{"compound": "CMnO7S", "space_group": "P21/m", "method": "r2SCAN+U+rVV10 shifted to the HSE06 gap", "theoretical E_onset − Eg [eV]": 0.32, "threshold energy for direct absorption of 10 per micrometer [eV]": 3.32, "α at 589 nm (direct transitions only) [per μm]": 0.00, "limiting efficiency of a 0.5-micrometre-thick solar cell based on the direct absorption spectrum [%]": 11.7}
{"compound": "As2MgNi4", "space_group": "P42/mnm", "system": "(301) facet, no spin", "method": "r2SCAN", "surface energy γ [J m⁻²]": 1.2}